When orthorhombic SrRhGa2 (Cmcm, No. 63) is calculated with r2SCAN meta-GGA, the average net Bader charge per Sr atom is 1.36 e, the average net Bader charge per Rh atom is -1.20 e and the average net Bader charge per Ga atom is -0.08 e.

We ran PET-MAD-S 1.6+D3(BJ) (machine-learned potential) on Ga3AlSe3S (P3m1) and found that its single-crystal elastic constant C44 is 10.03 GPa and its Hill-averaged Poisson ratio is 0.252.

We ran r²SCAN+rVV10 on trigonal KCdRuCl6 (P312, No. 149) and found that its potassium electric field gradient (Vzz) is -1.21 ×10²¹ V/m², its η of the EFG at K is 0.00, its magnitude of the K quadrupole coupling constant is 1.77 MHz, its highest K NQR frequency is 0.884 MHz, its cadmium electric field gradient (Vzz) is 3.34 ×10²¹ V/m² and its η of the EFG at Cd is 0.00.

When monoclinic Ni3Mo2O8(TeO3) (C2/m, No. 12) is calculated with r²SCAN+U, the electron effective mass me* along the b direction is 5.4 m₀.

We ran r2SCAN meta-GGA on tetragonal CoNi3Ga4 (I4/mmm, No. 139) and found that its largest magnetic moment from the spin density integrated over an atomic sphere is 1.28 Bohr magnetons.

We ran r²SCAN+U on monoclinic K3Ti8O17 (Cm, No. 8) and found that its Js is 0.032 T.

We ran HSE06 hybrid DFT on monoclinic BiCd4O(BO3)3 (Cm, No. 8) and found that its electronic contribution to the dielectric constant is 3.78, its refractive index is 1.94, its optical anisotropy Δn is 0.037, its reflectivity below the band gap is 0.103 and its electronic dipole polarizability is 25.2 Å³ per formula unit.

We ran r2SCAN meta-GGA on orthorhombic Y3Ga2Sn2 (Immm, No. 71) and found that its partial DOS of Y 4d states at EF per eV and Y atom is 0.98, its partial DOS of Ga 4s states at EF per eV and Ga atom is 0.026, its partial DOS of Ga 4p states at EF per eV and Ga atom is 0.23, its partial DOS of Sn 5s states at EF per eV and Sn atom is 0.011 and its partial DOS of Sn 5p states at EF per eV and Sn atom is 0.16.